Computed values

PET-OMat-S (machine-learned potential) predicts that PtCdIn (space group P4/nmm) has an E_f of -0.38 eV per atom.
r2SCAN gives CaGa2TeO6 (space group C2/c) an electron density-of-states effective mass of 3.3 m_e, an effective density of states for electrons at T = 300 K of 1.5e+20 cm⁻³, a spacing of the two lowest CBs of 0.63 eV, a hole mass of 3.9 m_e, a valence band DOS mass of 9.4 m_e and a valence band effective density of states Nv at 300 K of 7.2e+20 cm⁻³.